- EuPd2Sn2 in P4/nmm: r2SCAN field gradient Vzz (Eu) 3.03 ×10²¹ V/m², field gradient's asymmetry (Eu) 0.06, quadrupole coupling size (Eu) 66.1 MHz, highest NQR line (Eu) 19.8 MHz